First-principles data

Crystal	Space group	Functional	Remark	Energy of mixing from SnPt2Se6 and SnTi2Se6 in the P-31m structure [meV/atom]
SnTiPtSe6	P312	r2SCAN+D3(BJ)	doubtful: the cell and its end members may not have kept one structure	43.38